First-principles data

MgTe (331) surface (F-43m)
functional: r²SCAN+rVV10
remark: may be polar
surface energy: 0.65 J/m^2

TaCrIr10 (C2/m)
functional: LDA
net spin moment: 0.05 μB per atom

Li2SnGeSe3S (Cm)
functional: PBEsol
calculated bandgap energy: 1.44 eV

Rb2CdHf3O8 (R3m)
functional: r2SCAN
energy above the hull (EAH): 69 meV per atom
cohesive energy (E_coh): 6.09 eV/atom
D_calc: 6.31 g cm⁻³
formation energy per atom including spin-orbit coupling: -2.913 eV/atom